intermetallic Y$_{3}$Tc (Pnma) was studied in r2SCAN meta-GGA, where its D$_{calc}$ equals 5.60 g/cm^3, its energy relative to competing phases equals 7 meV per atom, its cohesive energy (E$_{coh}$) equals 4.71 eV per atom and its electronic DOS g(E$_{F}$) equals 0.81 per eV per atom.
Sr$_{2}$ZnO$_{2}$Cl$_{2}$ (I4/mmm) (gap: HSE06, wavelength: 589, thickness: 500) was studied in r2SCAN meta-GGA, where its calculated Kane energy parameter of the lowest vertical band-to-band transition equals 0.00 eV.
Within r2SCAN+U, the strontium magnesium cobalt oxide Sr$_{3}$MgCoO$_{6}$ (R$\bar{3}$c) is found to have a ΔH$_{f}$ of -2.43 eV per atom.
CrSeI (P4$_{2}$/mmc) (transition: Curie) was studied in PBE linear response, Monte Carlo, where its linear-response Curie temperature T$_{C}$ equals 227 K.